Computed values

- Hf3Ga5 (Pmmm): HSE12 lowest optical phonon frequency at Γ (imaginary shown as negative) 89.63 cm^-1
- FeNi3 (I4/mmm), keeping the FePd3 lattice: DFT (PBEsol) lowest optical phonon frequency at Γ (imaginary shown as negative) 90.68 cm^-1
- Al2B3N5 (R3m), (0001) in-plane biaxial strain of -0.75%: r2SCAN meta-GGA lowest optical phonon frequency at Γ (imaginary shown as negative) 148.3 cm^-1, directionally averaged lattice thermal conductivity κL at room temperature 89.95 W/(m K), κph(300 K) perpendicular to the c axis 111.1 W/(m K), orientation-averaged phonon thermal conductivity at room temperature for isotopically pure material 93.97 W/(m K)
- Mn2AlAu (P4/mmm): DFT (PBEsol) lowest optical phonon frequency at Γ (imaginary shown as negative) 152.2 cm^-1
- Cu2Bi2O2SSe (P4mm): rVV10 lowest optical phonon frequency at Γ (imaginary shown as negative) 42.41 cm^-1
- KNaCdTe2 (I-4m2): DFT (PBEsol) lowest optical phonon frequency at Γ (imaginary shown as negative) 50.56 cm^-1
- PtZn2 (P-3m1): r2SCAN meta-GGA lowest optical phonon frequency at Γ (imaginary shown as negative) 83.69 cm^-1
- Hg2Cu3 (C2/m): DFT (PBEsol) lowest optical phonon frequency at Γ (imaginary shown as negative) 52.49 cm^-1
- K2PbHfTe4 (P2/m), under an applied pressure of 2 GPa: PET-OMAD-S (machine-learned potential) lowest optical phonon frequency at Γ (imaginary shown as negative) 33.63 cm^-1
- NbMn4Cd (F-43m): HSE06 hybrid DFT lowest optical phonon frequency at Γ (imaginary shown as negative) -56.98 cm^-1
- Cd8S6SeTe (R3m), +2% uniaxial deformation along [0001]: PET-OMAD-S (machine-learned potential) lowest optical phonon frequency at Γ (imaginary shown as negative) 18.05 cm^-1
- ZrPtZn (P-62m): SevenNet-0 (machine-learned potential) lowest optical phonon frequency at Γ (imaginary shown as negative) 38.15 cm^-1